compound  symmetry  functional  remark  result
MnAu  Pm-3m  PET-OMat-S (machine-learned potential)  not the ground state  unit cell volume 33.13 Å³; number of formula units Z 1; volume per atom 16.57 Å³
Mo₂Si  #140  PET-OMat-S (machine-learned potential)  -  unit cell volume (Z = 4) 175.0 Å³
ZnPtSe2  P-3m1  MACE-MPA-0 (machine-learned potential)  -  unit cell volume 79.08 Å³; number of formula units Z 1
Bi₂RhLa₅  #62  r2SCAN+rVV10  -  unit cell volume 1021 Å³; number of formula units Z 4
Pt3O8  R-3  TM  -  unit cell volume (hexagonal axes, 33 atoms) 349.1 Å³
TiSc₂SiO₇  #8  SevenNet-l3i5 (machine-learned potential)  -  unit cell volume 277.4 Å³; number of atoms in the cell 22; volume per atom 12.61 Å³
POI2Br  P-1  rev-vdW-DF2  -  unit cell volume (Z = 2) 330.6 Å³
Sb₄SeTe₅  #44  PBEsol  -  unit cell volume 593.5 Å³; number of atoms in the cell 20
Hf₃GeO₈  #10  PBE  -  unit cell volume 145.1 Å³; number of atoms in the cell 12
Al₁₂Ir₇Ca₂  #174  r2SCAN  -  unit cell volume 341.7 Å³; number of formula units Z 1
RhCa₂Si  #38  PET-OMAD-S (machine-learned potential)  -  unit cell volume (Z = 2) 185.4 Å³
Sc3Fe4Ge2Si2  Immm  r2SCAN  -  unit cell volume 336.6 Å³; number of formula units Z 2
ZnGaSnBi3  Imm2  PET-OMAD-S (machine-learned potential)  -  unit cell volume (12 atoms) 399.7 Å³
TiSrO  #38  r2SCAN  -  unit cell volume (Z = 30) 1662 Å³
Ru2GeSi  P4/mmm  r2SCAN  -  unit cell volume 52.02 Å³; number of atoms in the cell 4
Cu2AsTe  P-6m2  AM05  -  unit cell volume (4 atoms) 70.25 Å³